Computed values

With SevenNet-l3i5 (machine-learned potential), we obtain for Ag2CdSnS2Se2 (Fmm2) a unit-cell volume of 867.9 Å³ and a number of atoms in the cell of 32. With rigid-ion Morse (force field), we obtain for monoclinic Gd$_{2}$Si$_{2}$O$_{7}$ (P2$_{1}$/c) a unit-cell volume (Z = 2) of 295.5 Å³. Calculations on monoclinic Bi$_{5}$O$_{7}$I with HSE06+D3 yield a unit-cell volume (Z = 4) of 939.6 Å³ and a volume per atom of 18.07 Å³. Calculations on monoclinic AlVTe$_{2}$O$_{8}$ (P2$_{1}$/c) with r2SCAN+D4 yield a unit-cell volume of 613.4 Å³ and a number of atoms in the cell of 48. Calculations on Hf2NbAlC4 (Pmmm) with LDA yield a unit-cell volume (8 atoms) of 89.42 Å³ and a volume per atom of 11.18 Å³. Calculations on CuCo3SnSe5 (P-4m2) with r2SCAN yield a unit-cell volume of 460.4 Å³ and a number of atoms in the cell of 20. With LDA, we obtain for Ca4Bi2O (I4/mmm) a unit-cell volume of 345.6 Å³ and a number of formula units Z of 2. Calculations on orthorhombic CsTmZnTe$_{3}$ (Cmcm) with PBE yield a unit-cell volume of 888.2 Å³, a number of atoms in the cell of 24 and a volume per atom of 37.01 Å³. With mBEEF, we obtain for KAuTe (F-43m) a unit-cell volume (12 atoms) of 357.5 Å³. Calculations on HfTiPd2Cu2Al2 (P-4m2) with SCAN yield a unit-cell volume (8 atoms) of 116.8 Å³. Calculations on orthorhombic CsGaCl$_{4}$ (Pnma) with r2SCAN+rVV10 yield a unit-cell volume (Z = 4) of 752.9 Å³ and a volume per atom of 31.37 Å³. With r2SCAN+rVV10, we obtain for monoclinic Bi$_{2}$GeSe$_{5}$ (P2$_{1}$/m) a unit-cell volume (64 atoms) of 1791 Å³ and a volume per atom of 27.98 Å³.